| Crystal | Theory | Remark | Result | measured |
|---|---|---|---|---|
| BiInO3(110) (Pna21) deposited on Li3NbO4(100) (I-43m) | r2SCAN+rVV10 with HSE06 band edges | - | valence offset (film less substrate) 1.25 eV | - |
| R-3c Ga2O3(01-12) on Cmc21 Si2N2O(110) | r2SCAN+rVV10 with HSE06 band edges | - | valence offset (film less substrate) -1.05 eV; conduction offset (film less substrate) -3.07 eV | - |
| SrTiO3(100) (Pm-3m) deposited on Sr2ZnN2(001) (I4/mmm) | r2SCAN+rVV10 with HSE06 band edges | - | valence offset (film less substrate) -1.09 eV; conduction offset (film less substrate) 0.623 eV | - |
| F-43m GaN(110) on F-43m CdTe(110) | r2SCAN+rVV10 with HSE06 band edges | - | valence offset (film less substrate) -1.07 eV; conduction offset (film less substrate) 0.65 eV | - |
| CdSe(110) (F-43m) deposited on InGaAs2(112) (P-4m2) [zincblende (110)], lattice match 2 | r2SCAN+rVV10 with dielectric-dependent hybrid r2SCAN band edges | not checked against measurements | valence offset (film less substrate) -1.15 eV; conduction offset (film less substrate) 0.02 eV | - |
| GaN(0001)B (P63mc) deposited on ZrS2(0001) (P-3m1), lattice match 2 | r2SCAN+rVV10 with HSE06 band edges | - | valence offset (film less substrate) 1.02 eV; conduction offset (film less substrate) 2.55 eV | - |
| Si(110) (Fd-3m) deposited on GaAs(110) (F-43m) | r2SCAN+rVV10 with HSE06 band edges | - | valence offset (film less substrate) -0.33 eV | the interface of Si with GaAs: valence band offset 0.05 eV (Si's edge is the higher, Si overlayer on f substrate, photoemission) |
| B6O(01-12) (R-3m) deposited on MgTiO3(01-12) (R-3) | r2SCAN+rVV10 with HSE06 band edges | - | valence offset (film less substrate) 2.95 eV; conduction offset (film less substrate) 0.485 eV | - |